First-principles data

With r2SCAN+rVV10 with HSE06 band edges, we obtain for a missing magnesium atom in ordered Mg<sub>0.25</sub>Hg<sub>0.75</sub>Te (P-43m) (in the growth environment that most promotes this defect) (remark: further charges may be stable) a formation energy with Fermi level in mid gap of 1.09 eV.
With r2SCAN+rVV10 with HSE06 band edges, we obtain for Te vacancy in Ba5SnTe6 (C2/m) (site 4i at 0.26 0 0.74, in the growth that favours it most) (remark: further charges may be stable) a formation energy with Fermi level in mid gap of 2.37 eV.
Calculations on Ca vacancy in CaSc2O4 (Cmcm) (in the growth that favours it most) with r2SCAN with HSE06 band edges yield a formation energy with Fermi level in mid gap of 1.43 eV.
With r2SCAN+rVV10 with HSE06 band edges, we obtain for Rb vacancy in RbBSe3 (P21/c) (in the growth that favours it most) (remark: further charges may be stable) a formation energy with Fermi level in mid gap of 0.14 eV.
Calculations on lithium substituting for zinc in ordered Cd<sub>0.25</sub>Zn<sub>0.75</sub>O (Pmn2<sub>1</sub>) (4b (0.25 0.34 0.5), allowed μ<sub>i</sub> giving the lowest defect E<sub>form</sub>) with r2SCAN with HSE06 band edges yield a formation energy with Fermi level in mid gap of 1.04 eV.
With r2SCAN with HSE06 band edges, we obtain for the oxygen self-interstitial in δ-strontium metasilicate (in the growth environment that most promotes this defect) a formation energy with Fermi level in mid gap of 2.16 eV.
Calculations on hydrogen in an interstitial position in ordered Sr<sub>0.25</sub>Ca<sub>0.75</sub>O (Pm-3m) (in the growth environment that most promotes this defect) with r2SCAN with HSE06 band edges yield a formation energy with Fermi level in mid gap of 1.54 eV.
Calculations on a missing silicon atom in MnAlSi (manganese aluminum silicide) (I4mm) (in the growth environment that most promotes this defect) with r2SCAN with HSE06 band edges (remark: further charges may be stable) yield a formation energy with Fermi level in mid gap of 2.34 eV.
Calculations on lithium in an interstitial position in rocksalt cadmium monoxide (in the growth environment that most promotes this defect) with r2SCAN with HSE06 band edges yield a formation energy with Fermi level in mid gap of 0.18 eV.
Calculations on interstitial Cu in CuAu-ordered CuInS2 (P-4m2) (in the growth that favours it most) with r2SCAN with HSE06 band edges yield a formation energy with Fermi level in mid gap of 1.11 eV.
Calculations on Hg vacancy in Cu2HgGeSe2S2 (C2) (in the growth that favours it most) with r2SCAN with HSE06 band edges yield a formation energy with Fermi level in mid gap of 1.26 eV.
Calculations on interstitial H in alpha-AlF3 (R-3c) (in the growth that favours it most) with r2SCAN with HSE06 band edges yield a formation energy with Fermi level in mid gap of 2.07 eV.
With r2SCAN with HSE06 band edges, we obtain for a missing bismuth atom in Bi<sub>6</sub>MgO<sub>8</sub>(SO<sub>4</sub>)<sub>2</sub> (C2) (4c position, (x, y, z) = (0.16, 0.58, 0.99), growth chemical potentials minimizing the defect's E<sub>form</sub>) a formation energy with Fermi level in mid gap of 2.04 eV.
With r2SCAN with HSE06 band edges, we obtain for O vacancy in PbTeO3 (P41) (site 4a at 0.12 0.48 0.6, in the growth that favours it most) a formation energy with Fermi level in mid gap of 0.50 eV.
With r2SCAN with HSE06 band edges, we obtain for a scandium antisite on the copper site in CuScHfSe<sub>4</sub> (copper scandium hafnium selenide) (Imma) (in the growth environment that most promotes this defect) (remark: further charges may be stable) a formation energy with Fermi level in mid gap of 0.54 eV.
Calculations on interstitial H in Fr3Lu(PO4)2 (P-3m1) (in the growth that favours it most) with r2SCAN with HSE06 band edges yield a formation energy with Fermi level in mid gap of 1.33 eV.
With r2SCAN with HSE06 band edges, we obtain for a copper antisite on the silver site in AgCu<sub>2</sub>PSe<sub>4</sub> (I-42m) (in the growth environment that most promotes this defect) a formation energy with Fermi level in mid gap of 0.14 eV.
Calculations on the tungsten self-interstitial in ZnWN<sub>2</sub> (zinc tungsten nitride) (P6<sub>3</sub>/mmc) (chemical potential limit: equilibrium with host decomposition phases) with r2SCAN with HSE06 band edges (remark: further charges may be stable) yield a formation energy with Fermi level in mid gap of 9.16 eV.
Calculations on a missing oxygen atom in Ta<sub>3</sub>O<sub>6</sub>N (Cm) (Wyckoff 2a (0.97, 0, 0.57), at the chemical potential limit that most favors the defect) with r2SCAN with HSE06 band edges (remark: further charges may be stable; By its imaginary polar vibration the perfect crystal would distort at 0 K, and these numbers are for the undistorted form) yield a formation energy with Fermi level in mid gap of -0.86 eV.
Calculations on the gold self-interstitial in Y<sub>3</sub>Au<sub>3</sub>Sb<sub>4</sub> (yttrium gold antimonide) (I-43d) (in the growth environment that most promotes this defect) with r2SCAN with HSE06 band edges yield a formation energy with Fermi level in mid gap of 0.46 eV.
Calculations on hydrogen in an interstitial position in niobium(IV) oxide (NbO<sub>2</sub>) (P2<sub>1</sub>/c) (in the growth environment that most promotes this defect) with r2SCAN with HSE06 band edges yield a formation energy with Fermi level in mid gap of 1.24 eV.
With r2SCAN with HSE06 band edges, we obtain for Mg on Li's site in CsLiSO4 (Pnma) (in the growth that favours it most) (remark: The perfect crystal gains by a distortion that a defect or a carrier set off in another calculation, so it is probably unstable at 0 K, and these numbers are for the undistorted form) a formation energy with Fermi level in mid gap of 0.78 eV.
Calculations on fluorine substituting for oxygen in silicon(IV) oxide (SiO<sub>2</sub>) (Cc) (Wyckoff 4a (0.44, 0.44, 0.02), at the chemical potential limit that most favors the defect) with r2SCAN with HSE06 band edges yield a formation energy with Fermi level in mid gap of 1.06 eV.
Calculations on a missing selenium atom in kesterite Ag<sub>2</sub>ZnSiSe<sub>4</sub> (in the growth environment that most promotes this defect) with r2SCAN with HSE06 band edges yield a formation energy with Fermi level in mid gap of 1.81 eV.
With r2SCAN with HSE06 band edges, we obtain for fluorine substituting for oxygen in CaAs<sub>2</sub>O<sub>6</sub> (P-31m) (in the growth environment that most promotes this defect) (remark: further charges may be stable) a formation energy with Fermi level in mid gap of 0.58 eV.
Calculations on F on S's site in δ-GeS2 (I41/acd) (site 16d at 0 0.25 0.01, in the growth that favours it most) with r2SCAN+rVV10 with HSE06 band edges yield a formation energy with Fermi level in mid gap of 1.27 eV.
Calculations on a tin antisite on the calcium site in CaSn<sub>2</sub>F<sub>6</sub> (calcium tin fluoride) (P-1) (in the growth environment that most promotes this defect) with r2SCAN+rVV10 with HSE06 band edges (remark: further charges may be stable) yield a formation energy with Fermi level in mid gap of 0.42 eV.
Calculations on nickel substituting for vanadium in Bi<sub>4</sub>V<sub>2</sub>O<sub>11</sub> (bismuth vanadium oxide) (P-1) (in the growth environment that most promotes this defect) with r2SCAN with HSE06 band edges yield a formation energy with Fermi level in mid gap of 1.61 eV.
With r2SCAN with HSE06 band edges, we obtain for interstitial H in Hf2ON2 (P1) (in the growth that favours it most) a formation energy with Fermi level in mid gap of 0.47 eV.
With r2SCAN+rVV10 with HSE06 band edges, we obtain for Li on Zn's site in Ba2ZnBi2 (Ibam) (in the growth that favours it most) a formation energy with Fermi level in mid gap of -0.10 eV.
With r2SCAN with HSE06 band edges, we obtain for Mg on Cu's site in YCuS2 (Pnma) (in the growth that favours it most) (remark: further charges may be stable) a formation energy with Fermi level in mid gap of 1.08 eV.
Calculations on Li on Ca's site in Ca3InP3 (Pnma) (site 4c at 0.27 0.25 0.29, in the growth that favours it most) with r2SCAN with HSE06 band edges (remark: further charges may be stable) yield a formation energy with Fermi level in mid gap of 0.46 eV.